PBE+U gives Ni2Mn5VO12 (space group C2/m, No. 12) a cell volume of 411.6 Å³ and a number of atoms in the cell of 40.
HSE06 gives ZrTeSe (space group Cm, No. 8) a cell volume of 291.3 Å³ and a number of atoms in the cell of 12.
PBEsol predicts that TiHfGe2Si2 (space group C2, No. 5) has a cell volume (12 atoms) of 188.2 Å³.
PET-MAD-S 1.6 (machine-learned potential) predicts that K6ZnSe4 (space group P63mc, No. 186) has a cell volume of 709.7 Å³, a number of formula units Z of 2 and a volume per atom of 32.26 Å³.
revPBE predicts that In4SbAs3 (space group P-43m, No. 215) has a cell volume (8 atoms) of 256.5 Å³ and a volume per atom of 32.06 Å³.
SevenNet-l3i5 (machine-learned potential) gives Ba3La4O9 (space group R32, No. 155) a cell volume (hexagonal axes, Z = 3) of 966.4 Å³ and a volume per atom of 20.13 Å³.
r2SCAN gives Al6As4SbP (space group C222) a cell volume (24 atoms) of 562.6 Å³.
PBE gives AgAl5 (space group C2/m, No. 12) a cell volume (Z = 2) of 200.7 Å³ and a volume per atom of 16.72 Å³.
vdW-DF-cx gives RhCo (space group R-3m, No. 166) a cell volume (hexagonal axes) of 73.70 Å³ and a number of formula units Z of 3.
HSE06 predicts that CuSc2InN (space group P4/mmm) has a cell volume of 81.12 Å³ and a number of atoms in the cell of 5.
HSE06 predicts that K3Ta(O2)4 (space group I-42m) has a cell volume of 374.6 Å³, a number of atoms in the cell of 24 and a volume per atom of 15.61 Å³.
PBEsol predicts that InGa4AlSb6 (space group Pmm2, No. 25) has a cell volume of 355.9 Å³ and a number of formula units Z of 1.
r2SCAN gives SrRhCd2 (space group Cmcm, No. 63) a cell volume (16 atoms) of 378.4 Å³.
vdW-DF3-opt2 gives K2NaAuO (space group P4/mmm) a cell volume of 125.6 Å³ and a number of formula units Z of 1.
SevenNet-l3i5 (machine-learned potential) predicts that BaBiO3 (space group P-1, No. 2) has a cell volume (Z = 2) of 172.3 Å³.
r2SCAN+rVV10 predicts that Au3NbTe4 (space group P-43m, No. 215) has a cell volume (Z = 1) of 239.3 Å³ and a volume per atom of 29.91 Å³.
r2SCAN+rVV10 gives Ba2SrI6 (space group I4/mmm, No. 139) a cell volume of 814.1 Å³, a number of atoms in the cell of 18 and a volume per atom of 45.23 Å³.
MS2 predicts that HfZrN2 (space group P4/mmm, No. 123) has a cell volume of 46.62 Å³ and a number of formula units Z of 1.
r2SCAN predicts that ceria (CeO2) (space group Fm-3m, No. 225) has a cell volume (Z = 4) of 160.8 Å³.
r2SCAN gives CaPt3Ge (space group P4mm, No. 99) a cell volume (Z = 1) of 92.50 Å³.
HSE06 predicts that HfPt2Ag (space group P4/mmm, No. 123) has a cell volume (Z = 1) of 67.89 Å³ and a volume per atom of 16.97 Å³.
r2SCAN gives SnSiC2 (space group Pmm2, No. 25) a cell volume of 63.01 Å³ and a number of formula units Z of 1.
r2SCAN+rVV10 gives Pb(OH)Cl (space group P63mc, No. 186) a cell volume (Z = 2) of 147.5 Å³.
SevenNet-0 (machine-learned potential) gives CaGeF6 (space group R-3, No. 148) a cell volume (hexagonal axes, Z = 3) of 373.4 Å³.